{"compound": "ε-iron monosilicide", "system": "-4.5% biaxial strain in the (110) plane", "method": "DFT-PBEsol", "k at 193 nm": 2.408}